First-principles data

Calculations on Sn4PbSiN2 [P2/m] with PBEsol yield a conventional cell volume (8 atoms) of 155.7 Å³. Calculations on TaRh2Co [Ama2] with HSE12 (remark: doubtful: the cells may be in different spin or electronic states, so their differences needn't come from the stated change) yield a conventional cell volume of 214.5 Å³, a number of formula units Z of 4 and a volume per atom of 13.40 Å³. Calculations on Zr3NiN [Cmcm] with HSE06 yield a conventional cell volume of 320.3 Å³ and a number of atoms in the cell of 20. With PBEsol, we obtain for Lu6TeS12 [R-3] a conventional cell volume (hexagonal axes) of 1255 Å³ and a number of atoms in the cell of 57. Calculations on LaYPtRh [Amm2] with r2SCAN yield a conventional cell volume (8 atoms) of 183.9 Å³. Calculations on Rb4NaGeO3(NH)(NH2) [C2/c] with r2SCAN yield a conventional cell volume of 1898 Å³ and a number of formula units Z of 8. With PBEsol, we obtain for MoInF6 [Fm-3m] a conventional cell volume (32 atoms) of 555.7 Å³ and a volume per atom of 17.36 Å³. Calculations on Ca3MgSc3Te8 [R-3m] with r²SCAN+rVV10 yield a conventional cell volume (hexagonal axes, Z = 3) of 1334 Å³.